Crystal; Space group; System; Method; Result
InTlNa2Br4; P2/m, no. 10; [100] axis strained uniaxially by -3%; N12-SX; calculated smallest direct gap 3.578 eV
Ir3Nb2Zr3; P63/mcm, no. 193; -; DFT-r2SCAN; "shear modulus 72.4 GPa; Young's modulus 193 GPa; Poisson ratio 0.33; density 11.7 g/cm³; hydrostatic bulk modulus 194 GPa; universal anisotropy index 0.30"
RhLa2CaO6; R-3, no. 148; -; DFT-HSE06; largest spin moment on one atom 0.747 μB
PdIrLa4; P21/m, no. 11; -; DFT-r2SCAN; formation energy -0.6 eV per atom
CrMn2O4; C2/c, no. 15; -; r²SCAN+U; "vibrational free energy (50 K) 69 meV/atom; vibrational free energy (100 K) 68 meV/atom; vibrational free energy (200 K) 61 meV/atom; vibrational free energy (298 K) 48 meV/atom; vibrational free energy (600 K) -31 meV/atom; vibrational free energy (1000 K) -189 meV/atom"
cubic Fe4N(110)/orthorhombic YAlO3(001) interface; -; -; r²SCAN+rVV10; "shortest distance across 1.89 Å; interface dipole -0.464 eV"
InAgSc; Pm, no. 6; -; optB88-vdW; density of states within about 0.4 eV of the Fermi level 0.732 states/eV per atom
double perovskite WCa3O6; -; -; DFT-HSE06; calculated smallest direct gap 4.949 eV
Hf5O2; C2/c; -; DFT-r2SCAN; formation energy -1.6 eV per atom
Sn2RaCl6; C2/m, no. 12; -; r²SCAN+rVV10; mean electron effective mass 0.62 electron masses
La3Y4; I4/mmm; -; DFT-r2SCAN; "mean Bader charge (La) -0.02 e; mean Bader charge (Y) 0.10 e"
LaIrCd; Cmcm; -; DFT-r2SCAN; resistivity times mean free path along worst axis 44.1 ×10⁻¹⁶ Ω m²